DFT results

When TaSeS (P21/m) is calculated with DFT-r2SCAN, the cell volume V (Z = 2) is 132.2 Å³ and the volume per atom is 22.04 Å³.
We ran DFT-r2SCAN on KSrTbWO₆ (F-43m) and found that its unit cell volume is 572.4 Å³, its number of atoms in the cell is 40 and its volume per atom is 14.31 Å³.
We ran DFT-r2SCAN on ordered Hf₀.₅Ti₀.₅Mo₃ (Cmmm) and found that its unit cell volume (16 atoms) is 257.7 Å³.
We ran DFT-r2SCAN on intermetallic Sc₂IrIn (P4/mmm) and found that its unit cell volume is 78.24 Å³ and its number of formula units Z is 1.
When the lead cadmium telluride PbCdTe₂ (R-3m) is calculated with DFT-PBE, the cell volume V (hexagonal axes, Z = 3) is 383.2 Å³.
We ran PET-OMat-S (machine-learned potential) on intermetallic Ti₄Co₅Cu (P4/mmm) and found that its cell volume (10 atoms) is 127.6 Å³.
We ran AM05 on α-quartz silica (P3₂21) and found that its cell volume V (Z = 3) is 119.2 Å³.
When the strontium silver telluride SrAg₂Te₂ (P-3m1) is calculated with DFT-HSE06, the cell volume V (Z = 1) is 148.0 Å³ and the volume per atom is 29.61 Å³.
We ran DFT-r2SCAN on Ti₂Pt₂GeSn (R3m) and found that its volume of the unit cell (hexagonal axes, 18 atoms) is 335.8 Å³.
We ran MACE-MPA-0+D3(BJ) (machine-learned potential) on the silver sodium tantalum oxide Ag₂NaTa₃O₉ (P-3m1) and found that its unit cell volume (Z = 1) is 189.0 Å³.
When Mg4ZnO5 (Immm) is calculated with rigid-ion Morse (force field), the unit cell volume is 188.6 Å³ and the number of formula units Z is 2.
When CsBrF2 (R-3m) is calculated with DFT-PBEsol, the volume of the unit cell (hexagonal axes, 12 atoms) is 277.3 Å³.
We ran DFT-r2SCAN on Lu₃SiC (Pm-3m) and found that its cell volume is 99.30 Å³ and its number of atoms in the cell is 5.
We ran DFT-r2SCAN on U₃As₂P (P-3m1) and found that its unit cell volume (Z = 1) is 147.7 Å³.
When the zirconium tantalum carbide ZrTa₅C₅ (C2/m) is calculated with DFT-r2SCAN, the unit-cell volume is 269.3 Å³ and the number of formula units Z is 2.
When SnSe₂O₆ (Pa-3) is calculated with AM05, the cell volume (36 atoms) is 573.7 Å³ and the volume per atom is 15.93 Å³.
We ran DFT-r2SCAN on MgAg₂SiS₄ (I-4) and found that its cell volume is 346.6 Å³ and its number of formula units Z is 2.
We ran rev-vdW-DF2 on VHf₄S₄Se₆ (P3m1) and found that its cell volume is 339.1 Å³, its number of atoms in the cell is 15 and its volume per atom is 22.60 Å³.
When LiMn2TeO6 (Pc) is calculated with DFT-PBE, the unit cell volume (20 atoms) is 229.4 Å³.
We ran DFT-PBE on TiZrN2 (P-6m2) and found that its unit-cell volume is 43.85 Å³ and its number of atoms in the cell is 4.
When Ge (P43212) is calculated with PET-OMAD-S (machine-learned potential), the unit cell volume (12 atoms) is 242.9 Å³ and the volume per atom is 20.24 Å³.
We ran DFT (LDA) on TiPd2 (I4/mmm) and found that its unit-cell volume (Z = 2) is 87.22 Å³.
We ran PET-OMAD-S (machine-learned potential) on the zirconium vanadium nitride Zr₃VN (C2/m) and found that its cell volume is 340.9 Å³, its number of atoms in the cell is 20 and its volume per atom is 17.04 Å³.
We ran PET-OMat-S (machine-learned potential) on GeTe (germanium telluride) (P6₃/mmc) and found that its unit cell volume is 135.7 Å³ and its number of formula units Z is 2.
When GaAl₅N₅As (Cm) is calculated with r2SCAN+SOC, the volume of the conventional unit cell (Z = 2) is 290.5 Å³ and the volume per atom is 12.10 Å³.
We ran r2SCAN+D3(BJ) on CdI2-type silicon disulfide and found that its volume of the conventional unit cell is 54.33 Å³ and its number of atoms in the cell is 3.
We ran DFT-r2SCAN on AgCuHgGeSe₄ (Ama2) and found that its volume of the unit cell is 804.7 Å³ and its number of formula units Z is 4.
We ran DFT-HSE06 on the thallium tantalum oxide Tl₃TaO₄ (P2₁) and found that its volume of the unit cell is 377.6 Å³, its number of formula units Z is 2 and its volume per atom is 23.60 Å³.
We ran rVV10 on P2S3 (P21/c) and found that its cell volume is 460.4 Å³, its number of atoms in the cell is 20 and its volume per atom is 23.02 Å³.
We ran Stillinger-Weber (force field) on Zn₅S₂SeTe₂ (Imm2) and found that its unit-cell volume is 477.7 Å³, its number of atoms in the cell is 20 and its volume per atom is 23.89 Å³.
We ran DFT-r2SCAN on intermetallic ScPtCd (I4mm) and found that its unit cell volume is 111.1 Å³ and its number of atoms in the cell is 6.
We ran rev-vdW-DF2 on CsAlSeS (Ama2) and found that its unit cell volume is 581.7 Å³ and its number of formula units Z is 4.